Calculated properties

At the HSE06 with spin-orbit coupling where it matters, averaged at 300 K, over all directions level, Sr3AgHClF3 (space group No. 44) shows an average effective mass of holes with the HSE06 hybrid functional of 0.60 m_0.